DFT results

| formula | symmetry | functional | result |
|---|---|---|---|
| ScZr$_4$Al | Cmmm, No. 65 | DFT (PBEsol) | cell volume (12 atoms) 253.6 Å³ |
| ZnHfMoO$_6$ | P$\bar{1}$, No. 2 | DFT (r2SCAN) | cell volume (Z = 8) 824.4 Å³; volume per atom 11.45 Å³ |
| CuZnGa$_2$ | Cmcm, No. 63 | hybrid DFT (HSE06) | cell volume (Z = 4) 253.3 Å³ |
| Mg$_3$VRh$_4$ | P4/mmm, No. 123 | r2SCAN+rVV10 | cell volume (Z = 1) 113.0 Å³; volume per atom 14.12 Å³ |
| MoSSe | P$\bar{6}$m2, No. 187 | vdW-DF-C09 | cell volume 112.7 Å³; number of formula units Z 2; volume per atom 18.79 Å³ |
| ordered Hf$_{0.5}$Zr$_{0.5}$TaN$_2$ | R3m, No. 160 | PET-OMat-S (machine-learned potential) | cell volume (hexagonal axes) 271.7 Å³; number of atoms in the cell 24 |
| ordered InAs$_{0.4}$Sb$_{0.6}$ | Imm2, No. 44 | DFT (PBEsol) | cell volume (20 atoms) 635.1 Å³; volume per atom 31.76 Å³ |
| AgMn$_2$FeS$_4$ | I$\bar{4}$2m, No. 121 | DFT (r2SCAN) | cell volume (Z = 2) 335.7 Å³ |
| WCoNi$_6$ | P4/mmm, No. 123 | DFT (r2SCAN) | cell volume (Z = 1) 89.40 Å³ |
| Ni$_4$In$_7$Sb | R3m, No. 160 | DFT (LDA) | cell volume (hexagonal axes, Z = 3) 674.3 Å³; volume per atom 18.73 Å³ |
| Be$_2$Si$_2$Bi$_3$Sb | C2, No. 5 | DFT (r2SCAN) | cell volume (16 atoms) 424.7 Å³ |
| hcp Sc | - | DFT (PBEsol) | cell volume (2 atoms) 47.27 Å³ |
| SnS | Pnma, No. 62 | vdW-DF-cx | cell volume 189.4 Å³; number of formula units Z 4 |
| LiLu$_2$RuO$_6$ | P2$_1$/c, No. 14 | DFT (PBEsol) | cell volume (Z = 2) 214.6 Å³ |
| WMoIrCu | Pmm2 | DFT (PBEsol) | cell volume (4 atoms) 56.50 Å³ |
| K$_2$PtAs$_2$ | Cmmm, No. 65 | r2SCAN+rVV10 | cell volume 270.4 Å³; number of atoms in the cell 10 |
| CoIrSi4 | P4/mmm | MACE-MPA-0 (machine-learned potential) | cell volume 85.20 Å³; number of atoms in the cell 6 |
| Pd2GeSi | Pmn21 | PW91 | cell volume 128.0 Å³; number of formula units Z 2; volume per atom 16.00 Å³ |
| NaCd$_2$InS$_4$ | Fmm2, No. 42 | SevenNet-l3i5 (machine-learned potential) | cell volume (Z = 4) 854.7 Å³; volume per atom 26.71 Å³ |
| TiPt$_2$Ni | I$\bar{4}$m2, No. 119 | DFT (PBEsol) | cell volume 110.2 Å³; number of atoms in the cell 8; volume per atom 13.77 Å³ |
| IrS$_2$ | P4$_2$/mnm, No. 136 | TM | cell volume 104.6 Å³; number of formula units Z 2; volume per atom 17.44 Å³ |
| ZnGaAlS$_4$ | I$\bar{4}$, No. 82 | DFT (r2SCAN) | cell volume 292.0 Å³; number of atoms in the cell 14 |
| NaV$_2$F$_6$ | P2/c, No. 13 | r2SCAN+U | cell volume 234.7 Å³; number of formula units Z 2 |
| K2CdSe2O6 | R-3m | PET-OMat-S (machine-learned potential) | cell volume (hexagonal axes) 565.1 Å³; number of formula units Z 3 |